{"formula": "RbAlP₂Se₇", "sg": "No. 5", "xc": "r2SCAN+rVV10", "4p orbital population per Rb atom (occupied states)": 6.0, "occupied Rb 4p band center relative to the valence band maximum [eV]": -10.53, "3p orbital population per Al atom (occupied states)": 1.8, "3p orbital population per P atom (occupied states)": 3.0, "4p orbital population per Se atom (occupied states)": 4.4, "occupied Se 4p band center relative to the valence band maximum [eV]": -2.25}
{"formula": "Ni5IrZn6", "sg": "Cmmm", "xc": "r²SCAN", "3d orbital population per Ni atom (occupied states)": 9.1, "occupied Ni 3d band center relative to the Fermi level [eV]": -1.81, "5d orbital population per Ir atom (occupied states)": 8.6, "occupied Ir 5d band center relative to the Fermi level [eV]": -2.90, "3d orbital population per Zn atom (occupied states)": 10, "occupied Zn 3d band center relative to the Fermi level [eV]": -7.43}
{"formula": "Hf₂GaAl₆", "sg": "No. 12", "xc": "r²SCAN", "3p orbital population per Al atom (occupied states)": 2.1, "occupied Al 3p band center relative to the Fermi level [eV]": -3.80}
{"formula": "Sc2Ag", "sg": "I4/mmm", "xc": "r²SCAN", "3d orbital population per Sc atom (occupied states)": 1.9, "occupied Sc 3d band center relative to the Fermi level [eV]": -1.20, "4d orbital population per Ag atom (occupied states)": 9.7, "occupied Ag 4d band center relative to the Fermi level [eV]": -5.30}
{"formula": "Mn₂Pd₃Al", "sg": "No. 10", "xc": "r²SCAN", "3d orbital population per Mn atom (occupied states)": 5.4, "occupied Mn 3d band center relative to the Fermi level [eV]": -3.66, "4d orbital population per Pd atom (occupied states)": 9.4, "occupied Pd 4d band center relative to the Fermi level [eV]": -3.85, "3p orbital population per Al atom (occupied states)": 2.4, "occupied Al 3p band center relative to the Fermi level [eV]": -3.98}
{"formula": "RbBaPaSe₄", "sg": "No. 107", "xc": "r2SCAN+rVV10", "4p orbital population per Rb atom (occupied states)": 6.0, "occupied Rb 4p band center relative to the valence band maximum [eV]": -10.43, "5p orbital population per Ba atom (occupied states)": 6.0, "occupied Ba 5p band center relative to the valence band maximum [eV]": -13.22, "6d orbital population per Pa atom (occupied states)": 2.9, "5f orbital population per Pa atom (occupied states)": 1.7}
{"formula": "indium oxide chloride", "sg": "No. 59", "xc": "r2SCAN+rVV10", "5s orbital population per In atom (occupied states)": 0.6, "occupied In 5s band center relative to the valence band maximum [eV]": -4.58, "5p orbital population per In atom (occupied states)": 0.8, "occupied In 5p band center relative to the valence band maximum [eV]": -2.60, "2p orbital population per O atom (occupied states)": 4.9, "occupied O 2p band center relative to the valence band maximum [eV]": -1.83}
{"formula": "Ti₃MnRu₂", "sg": "No. 123", "xc": "r²SCAN", "3d orbital population per Ti atom (occupied states)": 2.8, "occupied Ti 3d band center relative to the Fermi level [eV]": -2.31, "3d orbital population per Mn atom (occupied states)": 5.8, "occupied Mn 3d band center relative to the Fermi level [eV]": -2.24, "4d orbital population per Ru atom (occupied states)": 7.4, "occupied Ru 4d band center relative to the Fermi level [eV]": -2.94}
{"formula": "samarium iron borate", "sg": "No. 155", "xc": "r2SCAN+U", "2p orbital population per O atom (occupied states)": 5.0, "occupied O 2p band center relative to the valence band maximum [eV]": -3.18}
{"formula": "SrLaCuTeSe₂", "sg": "No. 63", "xc": "r2SCAN+rVV10", "5d orbital population per La atom (occupied states)": 1.9, "4f orbital population per La atom (occupied states)": 0.2, "occupied La 4f band center relative to the valence band maximum [eV]": -1.41, "3d orbital population per Cu atom (occupied states)": 9.8, "occupied Cu 3d band center relative to the valence band maximum [eV]": -1.89, "5s orbital population per Te atom (occupied states)": 1.7}
{"formula": "(H₅O₂)(BF₄)", "sg": "No. 14", "xc": "r2SCAN+rVV10", "1s orbital population per H atom (occupied states)": 0.4, "occupied H 1s band center relative to the valence band maximum [eV]": -6.31, "2p orbital population per B atom (occupied states)": 0.8, "occupied B 2p band center relative to the valence band maximum [eV]": -4.62, "2p orbital population per O atom (occupied states)": 5.0, "occupied O 2p band center relative to the valence band maximum [eV]": -3.34}
{"formula": "AgSeO4", "sg": "Pnma", "xc": "r²SCAN", "4d orbital population per Ag atom (occupied states)": 9.4, "occupied Ag 4d band center relative to the valence band maximum [eV]": -2.77, "4p orbital population per Se atom (occupied states)": 1.4, "occupied Se 4p band center relative to the valence band maximum [eV]": -6.12, "2p orbital population per O atom (occupied states)": 4.9, "occupied O 2p band center relative to the valence band maximum [eV]": -3.22}
{"formula": "Gd₃Mg₃CuGa₂", "sg": "No. 189", "xc": "r²SCAN", "5d orbital population per Gd atom (occupied states)": 2.3, "occupied Gd 5d band center relative to the Fermi level [eV]": -1.51, "4f orbital population per Gd atom (occupied states)": 7.0, "occupied Gd 4f band center relative to the Fermi level [eV]": -5.30, "3d orbital population per Cu atom (occupied states)": 9.8, "occupied Cu 3d band center relative to the Fermi level [eV]": -3.00}
{"formula": "C₆H₁₁AlCl₂O", "sg": "No. 2", "xc": "r2SCAN+rVV10", "3p orbital population per Al atom (occupied states)": 0.8, "occupied Al 3p band center relative to the valence band maximum [eV]": -2.82, "1s orbital population per H atom (occupied states)": 0.7, "occupied H 1s band center relative to the valence band maximum [eV]": -3.30, "2p orbital population per C atom (occupied states)": 3.0, "occupied C 2p band center relative to the valence band maximum [eV]": -3.09}
{"formula": "Mg₃PtGa", "sg": "No. 14", "xc": "r²SCAN", "5d orbital population per Pt atom (occupied states)": 9.5, "occupied Pt 5d band center relative to the Fermi level [eV]": -3.56, "4s orbital population per Ga atom (occupied states)": 1.5, "occupied Ga 4s band center relative to the Fermi level [eV]": -6.23, "4p orbital population per Ga atom (occupied states)": 3.1, "occupied Ga 4p band center relative to the Fermi level [eV]": -2.66}
{"formula": "Sc6GaS5", "sg": "C2/m", "xc": "r²SCAN", "3p orbital population per S atom (occupied states)": 4.8, "occupied S 3p band center relative to the Fermi level [eV]": -5.40}
{"formula": "Sr₅Pd₄", "sg": "No. 12", "xc": "r²SCAN", "4d orbital population per Pd atom (occupied states)": 9.7, "occupied Pd 4d band center relative to the Fermi level [eV]": -2.53}
{"formula": "ScZrRhIr", "sg": "F-43m", "xc": "r²SCAN", "3d orbital population per Sc atom (occupied states)": 1.8, "occupied Sc 3d band center relative to the Fermi level [eV]": -3.08, "4d orbital population per Zr atom (occupied states)": 2.9, "occupied Zr 4d band center relative to the Fermi level [eV]": -3.33, "4d orbital population per Rh atom (occupied states)": 8.4, "occupied Rh 4d band center relative to the Fermi level [eV]": -3.07}
{"formula": "MnFe", "sg": "C2/m", "xc": "r²SCAN", "3d orbital population per Mn atom (occupied states)": 5.7, "occupied Mn 3d band center relative to the Fermi level [eV]": -2.83, "3d orbital population per Fe atom (occupied states)": 6.7, "occupied Fe 3d band center relative to the Fermi level [eV]": -2.83}
{"formula": "RaPb₂BrF₅", "sg": "No. 129", "xc": "r²SCAN", "6s orbital population per Pb atom (occupied states)": 1.9, "occupied Pb 6s band center relative to the valence band maximum [eV]": -5.13, "6p orbital population per Pb atom (occupied states)": 0.8, "occupied Pb 6p band center relative to the valence band maximum [eV]": -3.10, "4p orbital population per Br atom (occupied states)": 5.5, "occupied Br 4p band center relative to the valence band maximum [eV]": -0.63}
{"formula": "LiMnPuO6", "sg": "P-31c", "xc": "r2SCAN+U", "2p orbital population per O atom (occupied states)": 4.6, "occupied O 2p band center relative to the valence band maximum [eV]": -2.58}
{"formula": "Sr₂Pt₄GeSb₃", "sg": "No. 115", "xc": "r²SCAN", "5d orbital population per Pt atom (occupied states)": 9.2, "occupied Pt 5d band center relative to the Fermi level [eV]": -3.61, "4s orbital population per Ge atom (occupied states)": 1.7, "occupied Ge 4s band center relative to the Fermi level [eV]": -8.48, "4p orbital population per Ge atom (occupied states)": 2.9, "occupied Ge 4p band center relative to the Fermi level [eV]": -3.42}
{"formula": "MnSnS₃", "sg": "No. 62", "xc": "r2SCAN+rVV10", "3d orbital population per Mn atom (occupied states)": 5.3, "occupied Mn 3d band center relative to the Fermi level [eV]": -3.92, "5s orbital population per Sn atom (occupied states)": 1.8, "occupied Sn 5s band center relative to the Fermi level [eV]": -5.66, "5p orbital population per Sn atom (occupied states)": 1.8, "3p orbital population per S atom (occupied states)": 4.6}
{"formula": "Na₂Cr₂USe₆", "sg": "No. 12", "xc": "r²SCAN", "3d orbital population per Cr atom (occupied states)": 4.7, "occupied Cr 3d band center relative to the valence band maximum [eV]": -2.47, "6d orbital population per U atom (occupied states)": 2.4, "5f orbital population per U atom (occupied states)": 2.9, "occupied U 5f band center relative to the valence band maximum [eV]": -0.70, "4p orbital population per Se atom (occupied states)": 4.6}